Computed values

formula  symmetry  functional  remark  result
SnSiGe2  P-4m2  r2SCAN  -  cell volume 99.11 Å³; number of atoms in the cell 4
Mg4STe3  P3m1  PBEsol  -  cell volume V (8 atoms) 242.9 Å³
zinc-blende cadmium(II) telluride  F-43m  RPBE+D3  -  unit cell volume (Z = 4) 282.7 Å³; volume per atom 35.34 Å³
Na3La3Sn2Se8  R3m  r2SCAN  -  unit cell volume (hexagonal axes, Z = 3) 1374 Å³
BaHo2ZnO5  Pnma  HSEsol  -  unit cell volume 475.9 Å³; number of atoms in the cell 36
InGaSb2  P3m1  LDA  -  unit cell volume 124.2 Å³; number of formula units Z 1
ScAlCO  P63mc  r2SCAN+rVV10  -  unit-cell volume (8 atoms) 92.32 Å³; volume per atom 11.54 Å³
Pt3Au6Zn2Hg  Cmm2  r2SCAN+D3(BJ)  -  cell volume V 390.6 Å³; number of atoms in the cell 24
NbAu  Pmma  SevenNet-0 (machine-learned potential)  -  conventional cell volume (4 atoms) 72.01 Å³
WTaS3Se  P3m1  PBE+D3(BJ)  -  unit cell volume 112.3 Å³; number of atoms in the cell 6
TlPbO(AsO4)  C2/c  r2SCAN  -  volume of the unit cell (32 atoms) 477.4 Å³
NiMoF6  R-3  r2SCAN+rVV10  -  unit cell volume (hexagonal axes) 290.8 Å³; number of atoms in the cell 24
Al4PAs3  P-43m  PET-OMat-S (machine-learned potential)  -  unit cell volume (8 atoms) 182.7 Å³
CdHg3S3Te  P3m1  PBEsol  -  unit cell volume 219.7 Å³; number of formula units Z 1; volume per atom 27.47 Å³
NdCu2Ge2  I4/mmm  r2SCAN  -  unit cell volume 174.4 Å³; number of formula units Z 2; volume per atom 17.44 Å³
Mg2PtGe  P63/mmc  r2SCAN  -  volume of the unit cell 140.9 Å³; number of atoms in the cell 8
CsNaHgTe2  I-4m2  HSE06  -  unit cell volume 368.6 Å³; number of formula units Z 2
CuFeMnO4  Imma  PET-OMat-S (machine-learned potential)  doubtful: it relaxed to a cell whose proportions differ from the given one's by over 8%  conventional cell volume 305.4 Å³; number of atoms in the cell 28
HfWTe8  P422  PBE  -  conventional cell volume 303.8 Å³; number of atoms in the cell 10
TlGd(CO3)2  C2/c  r2SCAN  -  cell volume (Z = 4) 554.0 Å³
manganese ditelluride (MnTe2)  P-3m1  r2SCAN+rVV10  -  cell volume 79.03 Å³; number of atoms in the cell 3
WRu6In5  Cmmm  r2SCAN  -  unit cell volume 386.4 Å³; number of atoms in the cell 24
CsNi2As2  I4/mmm  r2SCAN+rVV10  -  cell volume 223.2 Å³; number of formula units Z 2; volume per atom 22.32 Å³
IrSbP  P21/c  PBEsol  -  volume of the unit cell 220.8 Å³; number of formula units Z 4; volume per atom 18.40 Å³